First-principles data

Ag5Pb2O6 (space group P-31m, #162) by DFT (r2SCAN) -> interband ε2 (0.5 eV) 0.00, interband ε2 (0.75 eV) 0.01, interband ε2 (1 eV) 0.11, interband ε2 (1.25 eV) 1.3, interband ε2 (1.5 eV) 1.6, interband ε2 (2 eV) 3.0